LiNiAl2 in Fm-3m, No. 225 | RPA on RPBE's orbitals, for r2SCAN's lowest face | surface energy by the RPA 1.41 J/m²